Computed values

## TiN(111)/Si(111) interface with B substituted for Si, 1.95 x 10^14 cm^-2
HSE06 results
remark: a lone dopant may differ; an idealized interface; the same calculation in r2SCAN failed its lab check
ΔE vs. main interface site (Si site, Si interior): 2.18 eV
relative energy (Si site in the 3rd Si atomic layer vs. main interface site): 0.85 eV
site energy when replacing a host atom in the second silicon atomic layer, with the main interface site taken as zero: 0.00 eV

## S_Ge or S_Si at the Si₀.₅Ge₀.₅/Ge(001) heterointerface, 1.55 x 10^14 cm^-2
r²SCAN results
remark: the alloy is an ordered stand-in
site energy when replacing silicon in the second atomic layer of Si₀.₅Ge₀.₅, with the main interface site taken as zero: 0.16 eV
site energy when replacing germanium in the second atomic layer of Si₀.₅Ge₀.₅, with the main interface site taken as zero: 0.00 eV
energy difference, bulk interstitial in Si₀.₅Ge₀.₅ minus principal interface site: -0.05 eV
E(Ge site, bulk Si₀.₅Ge₀.₅) − E(main interface site): -0.03 eV

## Cd in place of Ga or In at the interface of In0.5Ga0.5P on GaAs(001), 1.56×10¹⁴ per cm²
r²SCAN results
E(Ga site, bulk GaAs) − E(main interface site): 0.10 eV
energy with respect to the principal interfacial site when replacing Ga in the eighth atomic plane of GaAs: 0.10 eV
energy difference ΔE when replacing Ga in the fourth GaAs atomic layer, measured from the main interface site: 0.05 eV
site energy when replacing gallium in the second atomic layer of GaAs, with the main interface site taken as zero: 0.04 eV
energy on the In site in the first atomic layer of In₀.₅Ga₀.₅P relative to the main interface site: 0.11 eV
energy on the Ga site in the first atomic layer of In₀.₅Ga₀.₅P relative to the main interface site: 0.00 eV

## B in place of Si at the interface of ZrSi(001) on Si(111), 1.95×10¹⁴ per cm²
r²SCAN results
remark: a nearly equal site gives another shift; the contact is strongly strained; a lone dopant may differ; an idealized interface; this method failed its lab check
E(Si site, bulk ZrSi) − E(main interface site): 0.53 eV

## Te substituting for Si at the MoSi₂(110)/Si(001) interface, 1.12 x 10^14 cm^-2
r²SCAN results
remark: an idealized interface; this method failed its lab check
ΔE vs. main interface site (Si site, Si interior): 2.04 eV
ΔE (substituting for Si in Si atomic layer 7, with respect to the main interfacial site): 1.80 eV
relative energy (Si site in the 3rd Si atomic layer vs. main interface site): 0.00 eV
E(Si site, 1st atomic layer of Si) − E(main interface site): 0.25 eV
E(Si site, bulk MoSi₂) − E(main interface site): 3.10 eV

## Pt substituting for Co at the CoSi₂(001)/Si₀.₅Ge₀.₅(001) interface, 1.62 x 10^14 cm^-2
r²SCAN results
remark: the contact is strongly strained; an idealized interface; this method failed its lab check
E(Si site, bulk Si₀.₅Ge₀.₅) − E(main interface site): 1.91 eV
E(Ge site, bulk Si₀.₅Ge₀.₅) − E(main interface site): 1.87 eV
E(interstitial at interface) − E(main interface site): 0.16 eV
relative energy ΔE at the substitutional Co site in the third atomic layer of CoSi₂ (main interface site taken as zero): 0.00 eV
E(Co site, bulk CoSi₂) − E(main interface site): -0.21 eV

## Te substituting for Ge at the interface between GeO₂ and the Ge(001) substrate, 1.55 x 10^14 cm^-2
r²SCAN results
remark: energies inside the oxide are probably several eV too high; a lone dopant may differ; an idealized interface; this method failed its lab check
E(Ge site, bulk GeO₂) − E(main interface site): 2.35 eV
E(O site, bulk GeO₂) − E(main interface site): -0.20 eV

## Ge-for-Ga or Ge-for-In substitution at the heterointerface of In₀.₅Ga₀.₅As on (001)-oriented InP, 1.43 x 10^14 cm^-2
HSE06 results
E(In site, bulk InP) − E(main interface site): 0.19 eV
site energy when replacing indium in the second atomic layer of In₀.₅Ga₀.₅As, with the main interface site taken as zero: 0.00 eV
site energy when replacing gallium in the second atomic layer of In₀.₅Ga₀.₅As, with the main interface site taken as zero: 0.04 eV
E(In site, bulk In₀.₅Ga₀.₅As) − E(main interface site): -0.02 eV

## substitutional Al at the SiO₂/Si(001) interface, Si site, rough interface model, 1.69 x 10^14 cm^-2
HSE06 results
remark: a nearly equal site gives another shift; energies inside the insulator are largely the cost of charging the slab; an idealized interface; this method failed its lab check
ΔE vs. main interface site (Si site, Si interior): 0.93 eV
E(Si site, 1st atomic layer of Si) − E(main interface site): 0.00 eV

## substitutional N on the Si site at the C54-TiSi₂(010)/Si(001) interface, 1.35 x 10^14 cm^-2
r²SCAN results
remark: another sort of site lies lower; a nearly equal site gives another shift; the contact is strongly strained; an idealized interface; this method failed its lab check
E(interstitial at interface) − E(main interface site): -0.96 eV
ΔE(X_Si, layer 2 of C54-TiSi₂), referenced to the main interface site: 0.04 eV
energy difference between X_Si in bulk TiSi₂ (C54) and the impurity at the main interface site (bulk minus interface): 2.51 eV
E(interstitial, bulk C54-TiSi₂) − E(main interface site): 0.99 eV

## Be-for-Ga or Be-for-In substitution at the heterointerface of In₀.₅Ga₀.₅P on (001)-oriented GaAs, 1.56 x 10^14 cm^-2
r²SCAN results
E(Ga site, bulk In₀.₅Ga₀.₅P) − E(main interface site): 0.21 eV

## interfacial La_Si in the abrupt model of SiO₂ on Si(111), 1.95 x 10^14 cm^-2
r²SCAN results
remark: energies inside the insulator are largely the cost of charging the slab; a lone dopant may differ; an idealized interface; this method failed its lab check
E(O site, bulk SiO₂) − E(main interface site): 2.83 eV

## NiSi₂(110)/Si(110) interface with In substituted for Si, 1.59 x 10^14 cm^-2
r²SCAN results
remark: an idealized interface; this method failed its lab check
E(Si site, bulk NiSi₂) − E(main interface site): 0.31 eV

## Y_Ni substitutional defect at the interface between NiSi(101) and Si(111), 1.95 x 10^14 cm^-2
r²SCAN results
remark: another sort of site lies lower; a lone dopant may differ; an idealized interface; this method failed its lab check
energy of an interstitial in bulk Si relative to the main interface site: 3.63 eV
E(interstitial at interface) − E(main interface site): -0.40 eV
site energy when replacing nickel in the second atomic layer of NiSi, with the main interface site taken as zero: 0.00 eV
E(Ni site, bulk NiSi) − E(main interface site): 2.77 eV
E(Si site, bulk NiSi) − E(main interface site): 1.73 eV

## boron substituting for silicon at the Al(001)/Si(001) interface, 1.69 x 10^14 cm^-2
r²SCAN results
remark: the contact is strongly strained; a lone dopant may differ; an idealized interface; this method failed its lab check
ΔE vs. main interface site (Al site, Al interior): 1.09 eV

## In occupying the Si site at the junction of C49 TiSi₂(021) with Si(110), 1.19 x 10^14 cm^-2
r²SCAN results
remark: the contact is strongly strained; a lone dopant may differ; an idealized interface; this method failed its lab check
ΔE vs. main interface site (Si site, Si interior): 1.47 eV
ΔE vs. main interface site (Si site, atomic layer 5 of Si): 1.33 eV
relative energy (Si site in the 3rd Si atomic layer vs. main interface site): 1.02 eV
E(Si site, 1st atomic layer of Si) − E(main interface site): 0.00 eV
energy difference between X_Si in bulk C49-TiSi₂ and the impurity at the main interface site (bulk minus interface): 1.00 eV

## H as an interstitial at the interface of In0.25Ga0.75As on GaAs(001), 1.56×10¹⁴ per cm²
r²SCAN results
energy difference, bulk interstitial in GaAs minus principal interface site: 0.12 eV
E(interstitial at interface) − E(main interface site): 0.00 eV
energy difference, bulk interstitial in In₀.₂₅Ga₀.₇₅As minus principal interface site: -0.06 eV